rhombohedral La3MgZn8 in R3m, rhombohedral
functional: r2SCAN
maximum ρλ over the transport axes: 35.4 ×10⁻¹⁶ Ω m²

tetragonal ScRh2Cu in P4/mmm, tetragonal
functional: r2SCAN
stiffness matrix element C11: 231 GPa
stiffness matrix element C12: 141 GPa
stiffness matrix element C13: 155 GPa
stiffness matrix element C33: 210 GPa
stiffness matrix element C44: 91.8 GPa
stiffness matrix element C66: 102 GPa